DFT results

ReW5VTa (R3m) by a learned potential, harmonic, on a structure that the potential relaxed and DFT didn't => wavenumber of the lowest-lying q = 0 optical phonon computed with an ML potential (negative for an unstable mode) 121 cm⁻¹, highest Γ-point phonon frequency without LO-TO splitting (machine-learning potential) 277 cm⁻¹, lowest cell-doubling zone-boundary phonon frequency (MLIP, imaginary modes shown as negative) 63 cm⁻¹, largest imaginary phonon frequency from a machine-learning potential (given as negative, 0 if none) 0 cm⁻¹, maximum phonon frequency (machine-learning potential) 280 cm⁻¹, ⟨ω_ph⟩ (ML potential) 175 cm⁻¹
Sc2CuTe2F4 (C2/m) by PET-MAD, harmonic, on a structure that the potential relaxed and DFT didn't => wavenumber of the lowest-lying q = 0 optical phonon computed with an ML potential (negative for an unstable mode) 10 cm⁻¹, highest Γ-point phonon frequency without LO-TO splitting (machine-learning potential) 624 cm⁻¹, lowest cell-doubling zone-boundary phonon frequency (MLIP, imaginary modes shown as negative) 5 cm⁻¹, largest imaginary phonon frequency from a machine-learning potential (given as negative, 0 if none) 0 cm⁻¹, maximum phonon frequency (machine-learning potential) 637 cm⁻¹, ⟨ω_ph⟩ (ML potential) 211 cm⁻¹
OsTeSe (P213), element: Te by a learned potential, harmonic, on a structure that the potential relaxed and DFT didn't => wavenumber of the lowest-lying q = 0 optical phonon computed with an ML potential (negative for an unstable mode) 110 cm⁻¹, highest Γ-point phonon frequency without LO-TO splitting (machine-learning potential) 244 cm⁻¹, lowest cell-doubling zone-boundary phonon frequency (MLIP, imaginary modes shown as negative) 72 cm⁻¹, largest imaginary phonon frequency from a machine-learning potential (given as negative, 0 if none) 0 cm⁻¹, maximum phonon frequency (machine-learning potential) 255 cm⁻¹, ⟨ω_ph⟩ (ML potential) 182 cm⁻¹
NbGaO3 (Pc) by PET-MAD, harmonic, on a structure that the potential relaxed and DFT didn't => wavenumber of the lowest-lying q = 0 optical phonon computed with an ML potential (negative for an unstable mode) 24 cm⁻¹, highest Γ-point phonon frequency without LO-TO splitting (machine-learning potential) 769 cm⁻¹, lowest cell-doubling zone-boundary phonon frequency (MLIP, imaginary modes shown as negative) 11 cm⁻¹, largest imaginary phonon frequency from a machine-learning potential (given as negative, 0 if none) 0 cm⁻¹, maximum phonon frequency (machine-learning potential) 769 cm⁻¹, ⟨ω_ph⟩ (ML potential) 336 cm⁻¹